Simulation summary

We ran r2SCAN on CsNaFe2S4 (P2_1) and found that its total magnetic moment is 0.00 μB per formula unit.
When Ra2SrF6 (P-3m1) is calculated with HSE06, the total magnetic moment is 0.00 μB per formula unit.
When K2NiGeO4 (Pc) is calculated with r2SCAN (remark: another spin order may be lower), the total magnetic moment is 2.0 μB per formula unit.
When NaNiC2 (Amm2) is calculated with r2SCAN, the total magnetic moment is 0.00 μB per formula unit.